[r²SCAN] Sn16O31 (Fmm2): conventional cell volume (Z = 4) = 2322 Å³, volume per atom = 12.35 Å³
[GGA-PBE] BaPbHf2O6 (Amm2): conventional cell volume = 293.3 Å³, number of formula units Z = 2
[r²SCAN] Be15CoS16 (I-43m): conventional cell volume (Z = 2) = 942.1 Å³, volume per atom = 14.72 Å³
[SevenNet-l3i5 (machine-learned potential)] Mg2ScZn6 (P6/mmm): conventional cell volume (Z = 1) = 156.2 Å³
[MACE-MPA-0 (machine-learned potential)] B2 TiZn (Pm-3m): conventional cell volume = 30.93 Å³, number of atoms in the cell = 2
[vdW-DF3-opt2] Ga4TeSeS2 (R3m): conventional cell volume (hexagonal axes) = 588.3 Å³, number of formula units Z = 3
[r²SCAN+rVV10] MgGa2Cl8 (C2/c): conventional cell volume (44 atoms) = 1114 Å³, volume per atom = 25.32 Å³
[r²SCAN] La2MgGe2 (P4/mbm): conventional cell volume = 261.5 Å³, number of formula units Z = 2
[r²SCAN+rVV10] Cu2Ge2MoTe5 (P-1): conventional cell volume = 1012 Å³, number of formula units Z = 4, volume per atom = 25.29 Å³
[MS0] BaSrCl4 (P4/mmm): conventional cell volume = 186.2 Å³, number of atoms in the cell = 6
[GGA-PBEsol] Sn2N3O10 (Cm): conventional cell volume = 420.5 Å³, number of formula units Z = 2
[GGA-PBEsol] CoPd (P-6m2): conventional cell volume (Z = 1) = 25.62 Å³, volume per atom = 12.81 Å³
[r²SCAN] SrAgBi (F-43m): conventional cell volume = 366.7 Å³, number of formula units Z = 4, volume per atom = 30.56 Å³
[MACE-MPA-0 (machine-learned potential)] Ta5Fe (P4/mmm): conventional cell volume (6 atoms) = 102.1 Å³
[HSE] TiHfGaAl (Pmmm): conventional cell volume = 68.73 Å³, number of atoms in the cell = 4
[HSE] Ba4Pt (P2/m): conventional cell volume = 277.8 Å³, number of atoms in the cell = 5
[optB88-vdW] TiAlCu2 (P4mm): conventional cell volume = 55.68 Å³, number of formula units Z = 1
[HSE] Ag5Hg2In5(SO4)12 (P2/m): conventional cell volume (Z = 1) = 1020 Å³
[HISS] WNbAl10 (P312): conventional cell volume = 185.4 Å³, number of formula units Z = 1
[r²SCAN] MgIrF6 (R-3): conventional cell volume (hexagonal axes, Z = 3) = 299.0 Å³
[HSE06+D3] corundum-type V2O3 (R-3c): conventional cell volume (hexagonal axes, Z = 6) = 294.6 Å³, volume per atom = 9.820 Å³
[r²SCAN] GeP2 (Pa-3): conventional cell volume = 212.4 Å³, number of atoms in the cell = 12
[r²SCAN+rVV10] GaGeAsS (P3m1): conventional cell volume (4 atoms) = 92.32 Å³, volume per atom = 23.08 Å³
[GGA-PBEsol] SrPd2Sb2 (P4/nmm): conventional cell volume = 228.3 Å³, number of formula units Z = 2
[HSE] zincblende MgS: conventional cell volume = 181.2 Å³, number of atoms in the cell = 8
[HSE] NiB (I41/amd): conventional cell volume (Z = 8) = 125.5 Å³
[HSE03] Ti3Cu2 (I4/mmm): conventional cell volume (10 atoms) = 149.0 Å³
[r²SCAN] BaCoGa6 (P4/mmm): conventional cell volume (8 atoms) = 152.6 Å³
[AM05] NiW (P4/mmm): conventional cell volume = 25.80 Å³, number of atoms in the cell = 2, volume per atom = 12.90 Å³
[PET-OMat-S (machine-learned potential)] HfZrCu2Sn4 (P4mm): conventional cell volume = 161.7 Å³, number of formula units Z = 1
[PET-OMat-S (machine-learned potential)] SnWO5 (Pmn21) (remark: doubtful): conventional cell volume = 203.9 Å³, number of atoms in the cell = 14
[SG4] CdRh2In (Fm-3m): conventional cell volume = 257.0 Å³, number of atoms in the cell = 16